Computed values

When LiLa₂Ni₄Si₃ in P-4m2, #115 is calculated with r2SCAN, the 5d-projected electron count per La site in the occupied bands is 2.4, the band center ε_5d − EF of occupied La states is -2.66 eV, the 4f-projected electron count per La site in the occupied bands is 0.2, the band center ε_4f − EF of occupied La states is -1.80 eV, the 3d-projected electron count per Ni site in the occupied bands is 8.9 and the band center ε_3d − EF of occupied Ni states is -1.98 eV.
We ran r2SCAN+rVV10 on ZnSb₂O₃Cl₂ in Pnma, #62 and found that its 3d-projected electron count per Zn site in the occupied bands is 10, its DOS-weighted average of E − E_VBM over occupied Zn 3d states is -4.93 eV, its 5s-projected electron count per Sb site in the occupied bands is 1.6, its DOS-weighted average of E − E_VBM over occupied Sb 5s states is -5.50 eV, its 5p-projected electron count per Sb site in the occupied bands is 1.5 and its DOS-weighted average of E − E_VBM over occupied Sb 5p states is -3.09 eV.
We ran r2SCAN on kesterite Ag₂ZnSiSe₄ and found that its V/N is 24.1 Å^3/atom.
When Pt8Al in I4/mmm is calculated with r2SCAN (remark: metallic, and in good metals electrons carry most of the heat), the B/G ratio is 3.41, the longitudinal wave speed cL is 4.33 km s⁻¹, the shear-wave speed cs is 1.99 km s⁻¹, the vm is 2.24 km s⁻¹, the θ_Debye is 270 K and the minimum lattice contribution to the thermal conductivity is 0.76 W/mK.
We ran r2SCAN+rVV10 on C₈H₁₄N₂O₇ in P-1, #2 and found that its mean net atomic charge of C from Bader analysis is 0.81 e, its mean net atomic charge of H from Bader analysis is 0.36 e, its mean net atomic charge of O from Bader analysis is -1.25 e and its mean net atomic charge of N from Bader analysis is -1.36 e.
When AgCuSb₂Se₄ in P2₁/m, #11 is calculated with r2SCAN, the modulus of elasticity in shear is 16 GPa and the Young's modulus (Y) is 42 GPa.
We ran HSE06 on Zr4CdGa in I422 (+2% uniaxial strain along [110]) and found that its V/N is 21.6 Å^3/atom.
When K₂Mg₂AsBi in P4mm, #99 is calculated with r2SCAN, the unit-cell parameter a is 4.721 Å and the length of lattice vector c is 8.114 Å.
We ran HSE06 on LaSbS₃ in P2₁/c, #14 and found that its calculated min. direct gap is 2.65 eV and its calculated band gap with SOC is 2.37 eV.
We ran r2SCAN on a neutral Ge-on-Nb antisite in ZrNbCGe in P-3m1 (32-atom cell) and found that its mean radial shift ⟨Δr⟩ of the defect's first neighbours (negative if inward) is -0.048 Å and its largest atomic shift in the host crystal is 0.210 Å.
When CaAlO(BO₃) in Ccc2, #37 is calculated with GW (G0W0 from r2SCAN), the calculated bandgap energy is 7.99 eV.
We ran r2SCAN on TiTa2Si2 in P4/mbm and found that its orbital-resolved DOS at EF for Ti 3d (eV⁻¹ per Ti atom) is 0.49, its orbital-resolved DOS at EF for Ta 5d (eV⁻¹ per Ta atom) is 0.25 and its orbital-resolved DOS at EF for Si 3p (eV⁻¹ per Si atom) is 0.046.
When BaV₂As₂O₁₁ in R-3m, #166 is calculated with PBEsol (remark: without LO-TO splitting), the top zone-centre optical mode is 957 1/cm.
We ran HSE06 on a B–vacancy defect pair (B_{C}–V_{Si}) in 4H-silicon carbide (remark: B_C–v_Si can rearrange into a lower defect; v_Si can rearrange into a lower defect) and found that its pairing energy (B_{C}• + V_{Si}× + 2 h⁺ → (B_{C}–V_{Si})•••, positive means attraction) is 2.57 eV and its pairing energy (B_{C}′ + V_{Si}′′ → (B_{C}–V_{Si})′′′, positive means attraction) is 0.15 eV.
When Fe₅Pd in Cmmm, #65 is calculated with r2SCAN, the colour parameter L* is 78, the CIELAB red-green coordinate a* is 1, the b* value is 2 and the CIELAB chroma is 3.
We ran rVV10 on C₆H₈N₂O₂ in P2₁/c, #14 (pressurized to 4.5 GPa) and found that its calculated minimum vertical band gap is 2.051 eV.